DFT results

compound  space group  functional  result  experimental value
In2O3  No. 148  r2SCAN shifted to the HSE06 gap  refractive index at long wavelengths 1.98; electronic permittivity 3.93; refractive index at 589 nm 2.05; birefringence at long wavelengths 0.068; birefringence at 589 nm 0.074; onset of direct absorption at 1 per μm 3.17 eV  In2O3 (Ia-3): refractive index 1.95 (at 1250 nm), electronic permittivity 4.5
BaCaCdAs2  No. 36  r2SCAN+rVV10 shifted to the HSE06 gap  refractive index at long wavelengths 3.07; electronic permittivity 9.41; refractive index at 589 nm 3.81; birefringence at long wavelengths 0.122; birefringence at 589 nm 0.550; onset of direct absorption at 1 per μm 1.49 eV  -
Rb3Nd2DySe6  No. 12  r2SCAN+rVV10 shifted to the HSE06 gap  refractive index at long wavelengths 2.27; electronic permittivity 5.17; refractive index at 589 nm 2.43; birefringence at long wavelengths 0.120; birefringence at 589 nm 0.168; Abbe number 10  -
K3NaCr2O8  P-3m1  r2SCAN shifted to the HSE06 gap  refractive index at long wavelengths 1.85; electronic permittivity 3.41; refractive index at 589 nm 1.90; birefringence at long wavelengths 0.043; birefringence at 589 nm 0.047; Abbe number 20  refractive index 1.728 (at 589 nm, middle principal value)